DFT results

| formula | symmetry | system | functional | remark | result |
|---|---|---|---|---|---|
| 3C-SiC | F-43m | vacancy of C next to interstitial H | HSE06 hybrid DFT | the atom fills the vacancy; shallow levels aren't counted | highest charge state in which the defect is stable 3 e |
| HfZrO₄ | Pc | V_O center, an ordered alloy | HSE06 hybrid DFT | shallow levels aren't counted | highest charge state in which the defect is stable 2 e; most negative stable charge state -2 e |